First-principles data

YScPdZn intermetallic in Amm2 by DFT-PBEsol => volume of the conventional unit cell 161.8 Å³, number of atoms in the cell 8
ordered ZnSe0.25Te0.75 in R3m by DFT (LDA) => volume of the conventional unit cell (hexagonal axes) 622.7 Å³, number of atoms in the cell 24
ZrTi2Co4Sn intermetallic in I4/mmm by DFT-r2SCAN => volume of the conventional unit cell 231.0 Å³, number of atoms in the cell 16
chromium boride CrB in Cmcm by DFT-r2SCAN => volume of the conventional unit cell (8 atoms) 66.16 Å³